We ran DFT (r2SCAN) on CoRh2Te2 (space group Ibam) and found that its average QTAIM atomic volume of Co is 11.3 Å3, its average QTAIM atomic volume of Rh is 16.9 Å3 and its average QTAIM atomic volume of Te is 20.8 Å3. We ran DFT (r2SCAN) on BaAl3 (space group P63/mmc) and found that its average QTAIM atomic volume of Ba is 30.2 Å3 and its average QTAIM atomic volume of Al is 26.5 Å3.